DFT results

We ran r2SCAN on cubic Zn2PtMn (Fm-3m, #225) and found that its CIELAB lightness is 75, its a* is 2, its yellowness (b*) is 12 and its CIELAB chroma is 12. We ran r2SCAN on ScRu2Al (P4/mmm) and found that its CIELAB lightness is 64, its a* is 17, its yellowness (b*) is -6 and its CIELAB chroma is 18. We ran r2SCAN on orthorhombic ordered AgIn1.5Ga4.5 (Immm, #71) and found that its CIELAB lightness is 93, its a* is 0.00, its yellowness (b*) is 0.00 and its CIELAB chroma is 0.00. When rhombohedral Mg7Sr6 (R-3m, #166) is calculated with r2SCAN, the CIELAB lightness is 88, the a* is 2, the yellowness (b*) is 7 and the CIELAB chroma is 7. When rhombohedral IrRhBa2 (R3m, #160) is calculated with r2SCAN+rVV10, the CIELAB lightness is 70, the a* is -1, the yellowness (b*) is -4 and the CIELAB chroma is 4. We ran r2SCAN on cubic SnAu2Sc (Fm-3m, #225) and found that its CIELAB lightness is 83, its a* is -1, its yellowness (b*) is 10 and its CIELAB chroma is 10. We ran r2SCAN on cubic ZnPtSb (F-43m, #216) and found that its CIELAB lightness is 71, its a* is 4, its yellowness (b*) is -1 and its CIELAB chroma is 4. When hexagonal AuBaGe (P-6m2, #187) is calculated with r2SCAN, the CIELAB lightness is 81, the a* is -11, the yellowness (b*) is 17 and the CIELAB chroma is 20.